Computed values

Calculations on RbHI2 (#15) with TASK yield a calculated band gap of 5.24 eV.
With r2SCAN + spin-orbit coupling, we obtain for Mo2WSe2S4 (#156) (remark: The undoped crystal's own electrons and holes change the coefficient by 10 μV/K or more up to 10¹⁹ per cm³ at 900 K, and the second set's often at heavier doping and lower temperature too. Those values hang on the gap, and on giving electrons and holes the same relaxation time. r2SCAN usually makes a gap too narrow. HSE06 gives these bands a gap of 1.08 eV) a conductivity-to-relaxation-time ratio (undoped, a direction, 600 K) of 0.0042 ×10¹⁸ per Ω m s and a conductivity-to-relaxation-time ratio (undoped, a direction, 900 K) of 0.090 ×10¹⁸ per Ω m s.
Calculations on WPdO4 (#15) with r2SCAN+U yield a ρ of 5.95 g/cm³ and a signed distance to the hull of all other phases (positive above) of 149 meV/atom.
With DFT (r2SCAN), we obtain for the Ti3HfGeSi7 (001) surface (#2) (remark: on (001), next to Hf, Si and Ti) a dissociative chemisorption energy of N2 with fragments on neighbouring sites at the r²SCAN level of -1.43 eV.